First-principles data

rhombohedral Pa-Pt-Zn compound PaPt2Zn (space group R-3m) by r2SCAN -> unscreened plasma energy of free electrons 4.12 eV, least unscreened plasma energy over polarisations 3.32 eV, lowest plasmon 14.49 eV, sunlight absorbed by an opaque piece 43 %, daylight through a 10 nm film 20 %, width of hyperbolic range 0.00 eV